First-principles data

| Crystal | Space group | Theory | Other spins edge below the valence band top [eV] | Other spins edge above the conduction band bottom [eV] |
|---|---|---|---|---|
| orthorhombic Co₃V₂O₈ | Cmc2₁ | r²SCAN+U | 0.08 | 0.07 |
| Np2BrCl5 | Pm | r²SCAN+U | 1.38 | 0.74 |
| triclinic AmHP₄O₁₂ | P-1 | r2SCAN | 2.46 | 2.53 |
| triclinic K₂NF₇ | P-1 | r2SCAN | 0.21 | 4.74 |
| trigonal LiSrCuF₆ | P312 | r2SCAN | 0.44 | 5.38 |
| orthorhombic MnV₂SbO₈ | Cmmm | r²SCAN+U | 1.07 | 1.31 |
| Na2CeBiSe4 | P2/m | r²SCAN+rVV10 | 1.30 | 0.01 |
| orthorhombic ZnMnO₃ | Pnma | r²SCAN+U | 0.31 | 0.78 |
| monoclinic KTl₂PuCl₆ | P2₁/c | r²SCAN+U | 1.20 | 1.51 |
| rhombohedral CaCo(SeO₄)₂ | R-3 | r²SCAN+U | 0.29 | 0.09 |
| triclinic CsK₂V₃F₁₂ | P-1 | r²SCAN+U | 3.09 | 1.23 |
| monoclinic KAgPuBr₅ | C2/c | r²SCAN+U | 0.39 | 1.70 |